Computed values

PBEsol on HSE06 bands with spin–orbit coupling gives AlB2N3 in Imm2 (+2% biaxial strain in the (010) plane) an electron mobility at 300 K (mean over directions) of 596.8 cm²/(V s), an electron mobility at 300 K (in the strained plane, on average) of 602.8 cm²/(V s), an electron mobility at 300 K (normal to the strained plane) of 584.7 cm²/(V s), a hole mobility at 300 K (mean over directions) of 149.2 cm²/(V s), a hole mobility at 300 K (in the strained plane, on average) of 213.2 cm²/(V s) and a hole mobility at 300 K (normal to the strained plane) of 21.26 cm²/(V s).
PBEsol on HSE06 bands with spin–orbit coupling gives Sn2GeSi5 in P-42m (+4.5% uniaxial strain along [110]) an electron mobility at 300 K (mean over directions) of 8001 cm²/(V s), an electron mobility at 300 K (along the stress) of 10540 cm²/(V s) and an electron mobility at 300 K (across the stress, on average) of 6733 cm²/(V s).